V2O3(SeO4)2 (No. 15), Dy-for-vanadium substitution (Dy_V) by r2SCAN with HSE06 band edges → unpaired electron count excluding 4f shells at charge +2 0.00, unpaired electron count excluding 4f shells at charge +1 1, unpaired electron count excluding 4f shells at charge 0 0.00, unpaired electron count excluding 4f shells at charge -2 0.00
BaMg(CO3)2 (R-3c), Tb on Ba's site by r2SCAN with HSE06 band edges (remark: further charges may be stable) → unpaired electron count excluding 4f shells at charge +1 0.00, unpaired electron count excluding 4f shells at charge -1 0.00, unpaired electron count excluding 4f shells at charge -2 1, unpaired electron count excluding 4f shells at charge -3 0.00
2H-aluminium nitride, Er-for-Al substitution (Er_Al) by r2SCAN with HSE06 band edges → unpaired electron count excluding 4f shells at charge +1 1, unpaired electron count excluding 4f shells at charge 0 0.00